DFT results

Within r2SCANh, Bi1 Cu16 Ga1 Ge7 S32 Zn7 (P1, No. 1) is found to have a unit cell volume of 1210 Å³ and a number of atoms in the cell of 64. 3R-TaS2 (R3m) was studied in LDA, where its unit cell volume (hexagonal axes) equals 163.2 Å³, its number of formula units Z equals 3 and its volume per atom equals 18.13 Å³.